glassy Hf16.3Si8.5Zr5.8Al3.4O66.1 / r2SCAN+rVV10 (remark: a learned potential made the glass) / electronic contribution to the dielectric constant: 3.63 / relative permittivity ε_r (static): 12.9
amorphous Hf51Al36Zr13 oxide / r2SCAN+rVV10 (remark: a learned potential made the glass) / electronic contribution to the dielectric constant: 3.92 / relative permittivity ε_r (static): 16.4
glassy Sn25.4Ga5.7Mg4.7O64.2 / r2SCAN+rVV10 (remark: a learned potential made the glass) / electronic contribution to the dielectric constant: 4.09 / relative permittivity ε_r (static): 14.7
glassy Sn25.2Al9.8O65 / r2SCAN+rVV10 (remark: a learned potential made the glass) / electronic contribution to the dielectric constant: 3.98 / relative permittivity ε_r (static): 13.5
amorphous Zn74Si14W12 oxide / r2SCAN+rVV10 (remark: a learned potential made the glass) / electronic contribution to the dielectric constant: 3.73 / relative permittivity ε_r (static): 12.8
glassy boron-nitrogen (74 at.% B and 26 at.% N, 3.061 g/cm3) / r2SCAN+rVV10 (remark: a learned potential made the glass; the glass is under strong stress) / electronic contribution to the dielectric constant: 13.5 / relative permittivity ε_r (static): 19.6
glassy antimony-tellurium-selenium (40 at.% Sb, 26 at.% Te and 34 at.% Se) / r2SCAN+rVV10 (remark: a learned potential made the glass) / electronic contribution to the dielectric constant: 14.5 / relative permittivity ε_r (static): 47.5
amorphous Sb32Si7Te61 / r2SCAN+rVV10 (remark: a learned potential made the glass) / electronic contribution to the dielectric constant: 18.6 / relative permittivity ε_r (static): 46.0
glassy Hf17.7Zr11.3Ti4.3O66.7 / r2SCAN+rVV10 (remark: a learned potential made the glass) / electronic contribution to the dielectric constant: 4.62 / relative permittivity ε_r (static): 21.9
glassy Al32Sc4.8La3.2O60 / r2SCAN+rVV10 (remark: a learned potential made the glass) / electronic contribution to the dielectric constant: 3.04 / relative permittivity ε_r (static): 10.5
glassy Si:H (58 at.% Si and 42 at.% H, 2.048 g/cm3) / r2SCAN+rVV10 (remark: a learned potential made the glass) / electronic contribution to the dielectric constant: 9.98 / relative permittivity ε_r (static): 11.9
amorphous Ge30Si28Se42 / r2SCAN+rVV10 (remark: a learned potential made the glass) / electronic contribution to the dielectric constant: 10.2 / relative permittivity ε_r (static): 14.0
glassy Hf22Ti8.2Ta2.6O67.1 / r2SCAN+rVV10 (remark: a learned potential made the glass) / electronic contribution to the dielectric constant: 4.60 / relative permittivity ε_r (static): 21.1
glassy Zn30.9Ga12In3.2O53.8 / r2SCAN+rVV10 (remark: a learned potential made the glass) / electronic contribution to the dielectric constant: 4.00 / relative permittivity ε_r (static): 13.0
glassy Sn26.3Si7O66.7 / r2SCAN+rVV10 (remark: a learned potential made the glass) / electronic contribution to the dielectric constant: 3.86 / relative permittivity ε_r (static): 12.9
amorphous Zn30Sn28In24Ga18 oxide / r2SCAN+rVV10 (remark: a learned potential made the glass) / electronic contribution to the dielectric constant: 4.25 / relative permittivity ε_r (static): 16.4
glassy In26.4Hf11.3O62.3 / r2SCAN+rVV10 (remark: a learned potential made the glass) / electronic contribution to the dielectric constant: 4.37 / relative permittivity ε_r (static): 18.7
glassy Hf34.4Al2.6O43.5N19.5 / r2SCAN+rVV10 (remark: a learned potential made the glass) / electronic contribution to the dielectric constant: 5.37 / relative permittivity ε_r (static): 22.7
glassy Ti19.5Nb6.4Al4.7La3O66.4 / r2SCAN+rVV10 (remark: a learned potential made the glass) / electronic contribution to the dielectric constant: 4.97 / relative permittivity ε_r (static): 26.3
glassy Si28.6Na9.5O61.9 / r2SCAN+rVV10 (remark: a learned potential made the glass) / electronic contribution to the dielectric constant: 2.24 / relative permittivity ε_r (static): 5.36
glassy indium-germanium-selenium (9 at.% In, 38 at.% Ge and 53 at.% Se) / r2SCAN+rVV10 (remark: a learned potential made the glass) / electronic contribution to the dielectric constant: 12.4 / relative permittivity ε_r (static): 28.9
glassy Ge28.6Si3.4La1.7O66.4 / r2SCAN+rVV10 (remark: a learned potential made the glass) / electronic contribution to the dielectric constant: 2.78 / relative permittivity ε_r (static): 6.48
amorphous Al51Si49 oxynitride with 37% N / r2SCAN+rVV10 (remark: a learned potential made the glass) / electronic contribution to the dielectric constant: 3.15 / relative permittivity ε_r (static): 7.84
amorphous H35C27B20N18 at 2.820 g/cm³ / r2SCAN+rVV10 (remark: a learned potential made the glass; the glass is under strong stress) / electronic contribution to the dielectric constant: 5.92 / relative permittivity ε_r (static): 8.47
glassy Sn11.4In11Al9.8Zn7O60.9 / r2SCAN+rVV10 (remark: a learned potential made the glass) / electronic contribution to the dielectric constant: 3.91 / relative permittivity ε_r (static): 14.0
glassy Hf27Al11.6O41.8N19.7 / r2SCAN+rVV10 (remark: a learned potential made the glass) / electronic contribution to the dielectric constant: 4.89 / relative permittivity ε_r (static): 18.9
glassy germanium-antimony-tellurium-selenium (16 at.% Ge, 19 at.% Sb, 22 at.% Te and 43 at.% Se) / r2SCAN+rVV10 (remark: a learned potential made the glass) / electronic contribution to the dielectric constant: 10.3 / relative permittivity ε_r (static): 19.3
glassy germanium-arsenic-selenium-sulfur (23 at.% Ge, 28 at.% As, 32 at.% Se and 17 at.% S) / r2SCAN+rVV10 (remark: a learned potential made the glass) / electronic contribution to the dielectric constant: 7.54 / relative permittivity ε_r (static): 10.6
amorphous Sn60Al40 oxide / r2SCAN+rVV10 (remark: a learned potential made the glass) / electronic contribution to the dielectric constant: 3.77 / relative permittivity ε_r (static): 12.3
glassy Al21Si15.8O63.2 / r2SCAN+rVV10 (remark: a learned potential made the glass) / electronic contribution to the dielectric constant: 2.49 / relative permittivity ε_r (static): 5.99
amorphous Zn42Ga30Sn28 oxide / r2SCAN+rVV10 (remark: a learned potential made the glass) / electronic contribution to the dielectric constant: 4.01 / relative permittivity ε_r (static): 13.3
glassy Zn13.2Al10.3In10.3Zr7.4O58.8 / r2SCAN+rVV10 (remark: a learned potential made the glass) / electronic contribution to the dielectric constant: 3.89 / relative permittivity ε_r (static): 15.4